Y$_{2}$Os (space group I4/mmm, #139) | DFT-r2SCAN | total spin moment per formula unit: 0.00 μB
C$_{5}$H$_{11}$CuNO$_{7}$S (space group P2$_{1}$, #4) | r²SCAN+rVV10 | total spin moment per formula unit: 0.00 μB